Simulation summary

rhombohedral AlCrO$_{3}$ (space group R$\bar{3}$) / r2SCAN+U / shear modulus μ 141 GPa / tensile modulus 355 GPa / Poisson ratio 0.26 / calculated density 4.62 g/cm3 / bulk modulus under hydrostatic loading 244 GPa / universal anisotropy 0.24
tetragonal Ba$_{2}$HfS$_{2}$Se$_{2}$ (space group I4/mmm), point defect Vac$_\text{Ba}$ / r2SCAN+rVV10 with HSE06 band edges (remark: further charges may be stable) / luminescence band width at room temperature for capture of an electron by the defect with charge +3 0.30 eV
tetragonal Al$_{4}$Ge$_{2}$PtSc$_{2}$ (space group I4/mmm) / PET-OMat-S (machine-learned potential) / elastic stiffness constant C$_{44}$ 39.93 GPa / Hill-averaged Poisson ratio 0.301 / v$_{L}$ (polycrystal) 5.206 km/s / polycrystalline shear wave velocity 2.777 km/s / θ$_{D}$ from elastic constants 350.8 K
orthorhombic Au$_{7}$Mg$_{2}$Pd$_{2}$ (space group Immm) / r²SCAN / calculated band gap with SOC 0.00 eV
orthorhombic Mg$_{2}$RhSc$_{3}$ (space group Cmmm) / r²SCAN / ε$_{2}$^inter(3 eV) 9.3 / ε$_{2}$^inter(5 eV) 7.8
cubic BeTe$_{4}$Zn$_{3}$ (space group P$\bar{4}$3m), under biaxial strain of +0.75% in the (111) plane / r²SCAN (remark: without LO-TO splitting) / highest optical phonon frequency at Γ 410 cm^-1
orthorhombic GdNaO$_{6}$Ti$_{2}$ (space group Pmn2$_{1}$) / Boltzmann equation in r2SCAN+U / κ$_{C}$/(κ$_{P}$ + κ$_{C}$) at room temperature (r2SCAN+U phonon BTE) 26.36 % / average frequency-normalised phonon broadening at room temperature at the r2SCAN+U level 3.4 %
orthorhombic Cu$_{2}$GaPt$_{5}$ (space group Pbam) / r²SCAN / ε$_{2}$^inter(3 eV) 11 / ε$_{2}$^inter(5 eV) 5.9
cubic AlCo$_{2}$Fe (space group Fm$\bar{3}$m), Cu as a dilute alloying solute / r²SCAN (remark: it replaces Co; with a chemical potential of -0.45 eV for the replaced atom) / ΔH$_{sol}$ (elemental solute reference) 0.04 eV
SrSn2Se4 (space group Pnma) / r2SCAN+rVV10 shifted to the HSE06 gap / calculated excess of the optical onset over the energy gap 0.33 eV / energy at which direct absorption first reaches 10 per micrometre 2.03 eV / linear absorption coefficient (direct transitions, 589 nm) 12 per μm / ideal PCE at 0.5 μm absorber thickness (direct transitions only) 21.9 %
orthorhombic LaRhS$_{3}$ (space group Pnma) / r2SCAN + SOC / VB spin splitting 0.00 meV / valence-band spin-splitting coefficient α 0.00 eV Å / spin-orbit-induced spin splitting in the conduction band 0.00 meV / conduction-band spin-splitting coefficient α 0.00 eV Å
hexagonal TiB$_{2}$ (0001)/tetragonal YB$_{4}$ (100) interface / r2SCAN+rVV10 / work of separation per unit area 3.34 J/m² / shortest distance across the interface 1.83 Å / Φ(TiB$_{2}$) − Φ(YB$_{4}$) 2.42 eV
monoclinic Ca$_{3}$N$_{4}$U (space group P2/c) / r²SCAN / calculated band gap 1.62 eV
PdPt7Bi2As2 (space group I4/mmm) / r²SCAN (remark: metallic, and in good metals electrons carry most of the heat) / Pugh's ductility index (B/G) 3.26 / longitudinal sound velocity 3.72 km/s / speed of sound (transverse waves) 1.74 km/s / Debye sound velocity v$_{D}$ 1.96 km/s / θ$_{D}$ 216 K / minimum lattice thermal conductivity κ$_{min}$ 0.55 W/m-K
C15H15MnN5O4 (space group P-1) / r2SCAN+rVV10 / average Bader charge of Mn 1.54 e / average Bader charge of C 0.41 e / average Bader charge of O -1.29 e / average Bader charge of N -0.93 e / average Bader charge of H 0.14 e
Mg2Cd3S3Se2 (space group R3m) / r²SCAN / lowest zone-center optical phonon frequency (negative if imaginary) 26.95 cm^-1
PrSO4Cl (space group P2_1/c, No. 14) / r²SCAN / r.m.s. amplitude of vibration of chlorine parallel to the a axis at 298 K 0.098 Å / r.m.s. amplitude of vibration of chlorine parallel to the b axis at 298 K 0.102 Å / u$_{rms}$ of Cl along c at 298 K 0.100 Å / r.m.s. amplitude of vibration of oxygen parallel to the a axis at 298 K 0.103 Å / r.m.s. amplitude of vibration of oxygen parallel to the b axis at 298 K 0.109 Å / u$_{rms}$ of O along c at 298 K 0.123 Å
NaCl-type HoAs (100)/ReO3-type ScF$_{3}$ (100) interface / r2SCAN+rVV10 (remark: this method failed a lab check: work of separation) / work of separation per unit area 0.555 J/m²
Cs2LiScAt6 (space group Fm-3m) / HSE / calculated band gap 2.79 eV
tetragonal yttrium chromate(V) (space group I4$_{1}$22) / r2SCAN+U / effective density of states in the valence band at room temperature 6.2e+20 cm⁻³ / ΔE to next VB (same spin) 0.00 eV / energy spacing ΔE between the α- and β-spin valence-band tops 2.08 eV
Fe2Rh3Pt2 (space group Cmmm) / r²SCAN / volume 14.1 Å^3/atom
beta-Ga2O3 (space group C2/m), interstitial Au / DD-RSH-CAM / trap level E$_{t}$ − E$_{v}$ (4+/3+) 0.88 eV / trap depth E$_{c}$ − E$_{t}$ (4+/3+) 4.84 eV / trap level E$_{t}$ − E$_{v}$ (3+/+) 2.05 eV / trap depth E$_{c}$ − E$_{t}$ (3+/+) 3.68 eV
Sc4MgRu3 (space group P4/mmm) / r²SCAN / shear modulus μ 46.1 GPa / tensile modulus 119 GPa / Poisson ratio 0.29 / calculated density 5.78 g/cm3 / bulk modulus under hydrostatic loading 89.4 GPa / universal anisotropy 0.54
monoclinic CaCu$_{2}$O$_{8}$V$_{2}$ (space group P2$_{1}$/c) / HSE / largest unsigned sphere-projected magnetic moment among copper sites 0.75 μB